First-principles data

Ag5Sb in Amm2 by r2SCAN => V/N 19.0 A^3/atom
cubic Cs2TlAlF6 in Fm-3m, cubic by r2SCAN => B_0 43 GPa